DFT results

Cu3SeS2 in No. 44, spin-orbit: if heavy
functional: phonons alone in r2SCAN, at 300 K
r2SCAN electron-phonon resistivity at 300 K, SOC-corrected where applicable: 22.05 μΩ cm
conduction-electron mean free path at 300 K calculated with r2SCAN plus any correction for spin-orbit interaction: 4.8 nm

Bi6TaO12 in R-3
functional: r2SCAN+rVV10, for the best-conducting or the mean polarisation
lowest plasmon resonance energy (max-conductivity or avg. polarization): 0.87 eV

crystalline Nb3Al on amorphous ZrO2 with 2 O/nm² between them
functional: r²SCAN
remark: a learned potential made the glass
Φ_m of the separated electrode: 4.439 eV
unrelaxed work of separation: 3.241 J m-2

HgBeO2 in No. 122
functional: HSE06
theoretical direct band gap: 1.67 eV
theoretical electronic band gap E_g with SOC included: 1.32 eV
theoretical direct gap E_g,dir with spin-orbit coupling included: 1.63 eV

La3MgAlS7 in No. 173, conduction-band electrons
functional: HSE06 with spin–orbit coupling
Seebeck coefficient S at T = 300 K and doping concentration 1e+18 cm⁻³: -517 μV K⁻¹
Seebeck coefficient S at T = 300 K and doping concentration 1e+19 cm⁻³: -321 μV K⁻¹
Seebeck coefficient S at T = 300 K and doping concentration 1e+20 cm⁻³: -142 μV K⁻¹

Nb3IrN in No. 63
functional: r²SCAN
hyperbolic window width: 0.00 eV
average interband ε₂ between 800 and 2500 nm: 52

BaCoTeO6 in No. 5, temperature: 600 K
functional: r2SCAN+U
lattice thermal conductivity: 3.0 W m-1 K-1
lattice thermal conductivity κ_l in the absence of isotopic disorder: 3.0 W m-1 K-1
lattice thermal conductivity of a polycrystal with 100 nm grains: 2.5 W m-1 K-1
phonon thermal diffusivity: 1.1 mm²/s
C_V/V: 2.64 MJ/(m³ K)
heat-capacity-weighted anharmonic phonon linewidth as a percentage of frequency: 3.5

HfSnPtS6 in No. 149
functional: rev-vdW-DF2
atomic volume: 22 Å³/atom

C6H26As2Mn3N8S6 in No. 2
functional: r2SCAN+rVV10
zz component of the As electric-field-gradient tensor in its principal axis system: -19.1 ×10²¹ V/m²
quadrupole asymmetry parameter for arsenic: 0.04
unsigned quadrupole coupling constant (QCC) of As: 144 MHz
position of the highest-frequency peak in the arsenic NQR spectrum: 71.9 MHz

Rb3AcNp2S6 in No. 12
functional: r2SCAN+rVV10
energy above hull (E_hull): 5 meV/atom
crystal binding energy relative to isolated atoms: 4.89 eV/atom
crystal density: 5.32 g/cc
DFT+SOC formation energy: -1.940 eV/atom

amorphous GeTeS (atomic ratio Ge:Te:S = 31:29:40)
functional: r²SCAN
remark: a learned potential made the glass
low-frequency dielectric constant: 12.310

ZrIrCoAl in No. 216, under biaxial strain of -1.2% in the (001) plane
functional: vdW-DF-cx
atomic volume: 15 Å³/atom

KTl4Cl5 in Immm
functional: r2SCAN+rVV10 shifted to the HSE06 gap
optical absorption edge at 1 μm⁻¹ (direct transitions only): 3.43 eV
theoretical excess of the optical onset over the energy gap: 0.05 eV
optical absorption edge at 10 μm⁻¹ (direct transitions only): 4.09 eV
α_dir(589 nm): 0.00 per μm
limiting efficiency of a 0.5-micrometre-thick solar cell based on the direct absorption spectrum: 1.5 %

Nb6CS2 in No. 14
functional: r²SCAN
unscreened Drude plasma energy: 2.52 eV
lowest of the three principal unscreened plasma energies: 2.24 eV
lowest plasmon energy: 21.90 eV
plasmonic figure of merit −ε′/ε″ at 633 nm: 0.01
solar absorptance α_s (opaque): 39 %
visible transmittance T_vis at a film thickness of 10 nm: 18 %

β-Si3N4 in No. 176, interstitial Br diffusion, +1 charge state
functional: HSE06
migration barrier along [0 0 1]: 0.40 eV

amorphous In30.9Zn11.4O57.7
functional: r2SCAN with HSE06's shift
remark: a learned potential made the glass
refractive index (633 nm): 2.158

Fr3PuF7 in No. 8
functional: r2SCAN+U
volume magnetization μ_0M: 0.17 T

KAu3Si2 in C2/m
functional: r²SCAN
gold 5d density of states at the Fermi energy per eV per gold atom: 0.015
silicon 3p density of states at the Fermi energy per eV per silicon atom: 0.16

CuMg4O5 in No. 139
functional: r2SCAN+U
DOS at the Fermi level: 0.059 per eV per atom

Sr2IrSi3 in No. 69
functional: r²SCAN
DOS at the Fermi level: 0.38 per eV per atom

SrCuSeF in P4/nmm, +2% uniaxial strain along [110], other dimensions held
functional: HSE06
lowest zone-centre optic mode frequency (negative when imaginary): 55.89 1/cm

Sr2Bi in No. 139, p-type transport
functional: HSE06 with spin–orbit coupling
Seebeck coefficient S at T = 600 K and doping concentration 1e+18 cm⁻³: -15 μV K⁻¹
Seebeck coefficient S at T = 600 K and doping concentration 1e+19 cm⁻³: -13 μV K⁻¹
Seebeck coefficient S at T = 600 K and doping concentration 1e+20 cm⁻³: 4 μV K⁻¹
Seebeck coefficient S at T = 600 K and doping concentration 1e+21 cm⁻³: 50 μV K⁻¹

tetragonal PbTiO3 in No. 99, neutral O vacancy, O-rich chemical potential, lattice site 2c, frac. coords. [0.5, 0, 0.35]
functional: r²SCAN
E_f (unrelaxed): 5.56 eV
change in total magnetic moment: 0.0 μ_B

NiRuZnGe in No. 47
functional: r²SCAN
ratio of absorption cross-section to particle volume for a small sphere suspended in water at wavelengths of 400 to 700 nm: 18 μm²/μm³
ratio of absorption cross-section to particle volume for a small sphere suspended in water at wavelengths of 700 to 1350 nm: 4.9 μm²/μm³

Ruddlesden-Popper Ba2ZrO4 in I4/mmm, N on O's site, site 4c at 0 0.5 0
functional: r2SCAN with HSE06 band edges
remark: further charges may be stable
zero-phonon line energy E_ZPL for capture of an electron by the defect with charge 0: 2.73 eV

C20H20N2NiO10 in No. 2
functional: r2SCAN+rVV10
closest Ni–O contact distance: 2.00 Å

MgTaRh2 in P4/mmm
functional: TM
atomic volume: 15 Å³/atom

Ca5O4S in No. 166, substitutional N on the O site
functional: r2SCAN, against HSE06's band edges
acceptor transition level relative to the valence band maximum: 0.69 eV
deepest-level depth for N: 0.69 eV

FeCo2PtN in No. 123
functional: HSE06
lowest zone-centre optic mode frequency (negative when imaginary): 134.7 1/cm

Eu2MgIrO6 in No. 14
functional: r²SCAN
elastic tensor component C11: 244 GPa
elastic tensor component C12: 133 GPa
elastic tensor component C13: 116 GPa
elastic tensor component C22: 223 GPa
elastic tensor component C23: 111 GPa
elastic tensor component C33: 280 GPa

DyWO4Cl in C2/m
functional: r²SCAN
zz component of the W electric-field-gradient tensor in its principal axis system: 18.5 ×10²¹ V/m²
quadrupole asymmetry parameter for tungsten: 0.20
zz component of the Cl electric-field-gradient tensor in its principal axis system: 3.84 ×10²¹ V/m²
quadrupole asymmetry parameter for chlorine: 0.43
unsigned quadrupole coupling constant (QCC) of Cl: 7.58 MHz
position of the highest-frequency peak in the chlorine NQR spectrum: 3.90 MHz

Sr4CoSbO8 in Cmmm, (010) surface
functional: r²SCAN
E_vac − E_VBM: 3.3 eV